Computed values

Task: estimate the PBEsol+D3(BJ) result for Ga$_{4}$AsP$_{2}$Sb (I$\bar{4}$, tetragonal).
Answer: cell volume per atom 22 Å3/atom